DFT results

Within DFT (r2SCAN), DyPtSn (space group P-62m, #189) (remark: 4f levels left out) is found to have a ΔE_hull of 0.0 meV atom⁻¹, a D(EF) of 0.29 per eV per atom, a Sommerfeld parameter γ from the bare DOS at EF of 2.01 mJ/(mol K²), a ρ_calc of 12.27 g/cm3 and a formation energy per atom including spin-orbit coupling of -1.182 eV per atom. Within DFT (r2SCAN), Cs4Cu3F10 (space group C2, #5) is found to have a vib. entropy (50 K) of 90 J/(mol K), a vib. entropy (100 K) of 224 J/(mol K), a vib. entropy (200 K) of 434 J/(mol K), a vib. entropy (298 K) of 580 J/(mol K), a vib. entropy (600 K) of 860 J/(mol K) and a vib. entropy (1000 K) of 1074 J/(mol K). Within DFT (r2SCAN), MnNbVSe4 (space group Cm, #8) is found to have a ΔE_hull of 73 meV atom⁻¹, a cohesive energy per atom of 4.46 eV per atom, a D(EF) of 0.17 per eV per atom, a Sommerfeld parameter γ from the bare DOS at EF of 2.80 mJ/(mol K²) and a ρ_calc of 5.98 g/cm3. BeAs2 (space group C2/c, #15) was studied in DFT (r2SCAN), where its heat capacity Cv at 50 K equals 13.2 J/(mol K), its heat capacity Cv at 100 K equals 31.5 J/(mol K), its heat capacity Cv at 200 K equals 51.9 J/(mol K), its heat capacity Cv at 298 K equals 61.5 J/(mol K), its heat capacity Cv at 600 K equals 70.8 J/(mol K) and its heat capacity Cv at 1000 K equals 73.5 J/(mol K). Within a learned potential, harmonic, at constant volume, without any electrons' part, on a structure that the potential relaxed and DFT didn't, ErHf2Sn (space group Cmcm) is found to have a harmonic heat capacity at 298 K by a learned potential of 97.2 J/(mol K). Within DFT (r2SCAN), Co4ZnGa5 (space group P4/mmm, #123) is found to have a ΔE_hull of 89 meV atom⁻¹, a cohesive energy per atom of 3.55 eV per atom, a D(EF) of 0.27 per eV per atom, a Sommerfeld parameter γ from the bare DOS at EF of 6.3 mJ/(mol K²) and a ρ_calc of 8.72 g/cm3. YCoIn5 (space group P4/mmm) (+1.6% uniaxial strain along [001]) was studied in PBEsol+DMFT, where its γ equals 7.105 mJ/(mol K²). Within r2SCAN, harmonic, at constant volume, TiV5C6 (space group C2/m) is found to have a CV(298 K) from r2SCAN harmonic phonons of 209 J/(mol K).